{"formula": "Ce5YN6", "sg": "C2/m", "xc": "r²SCAN", "energy of formation [eV per atom]": -1.73}
{"formula": "alpha-manganese monoarsenide", "xc": "vdW-DF3-opt2", "energy of formation [eV per atom]": -0.23, "measured": "formation enthalpy = -13.7 kcal/mol (298 K)"}
{"formula": "SrMgAg₂Si₂", "sg": "No. 164", "xc": "PBEsol", "energy of formation [eV per atom]": -0.26}
{"formula": "CaVSiO5", "sg": "C2/c", "xc": "r2SCAN+U", "energy of formation [eV per atom]": -3.06}